{"formula": "TaW5", "sg": "Cmmm", "xc": "hybrid DFT (HSE06)", "D(E) averaged from about 0.2 eV below to about 0.2 eV above EF [states/eV per atom]": 0.261, "polycrystalline shear modulus in the Voigt-Reuss-Hill approximation [GPa]": 146.2, "modulus of elasticity (Hill average) [GPa]": 379.1, "Poisson's ratio (Hill)": 0.296, "longitudinal sound speed in the polycrystalline material [km/s]": 5.168, "isotropic aggregate VS [km/s]": 2.781}